DFT results

compound & symmetry & functional & lowest optical phonon at the zone centre (negative if imaginary) [cm⁻¹] \\
\hline
SrMgSe2 & R-3m & vdW-DF3-opt1 & 117.4 \\